Computed values

According to G₀W₀@PBEsol, TiMoRe₂ (Fm-3m) (start: PBEsol) has a lifetime of electrons at 2 eV by G0W0 from PBEsol of 14.4 fs, an inelastic mean free path of electrons at 2 eV by G0W0 from PBEsol of 5.3 nm, a lifetime of holes at 2 eV by G0W0 from PBEsol of 11.9 fs, an inelastic mean free path of holes at 2 eV by G0W0 from PBEsol of 5.1 nm and an inelastic mean free path of electrons at 5 eV by G0W0 from PBEsol of 1.4 nm.